First-principles data

Ni2ZnSe3 in P-3m1 by HSE → calculated band gap 0.00 eV
Mo2C in Pbcn by rev-vdW-DF2 → volume per atom 12.4 Å^3/atom